First-principles data

Ni₂Sn₂TiZr (No. 115) by LAK (remark: doubtful: it includes the strain energy of another functional's geometry) -> energy of mixing from TiNiSn and ZrNiSn in the F-43m structure 18.41 meV/atom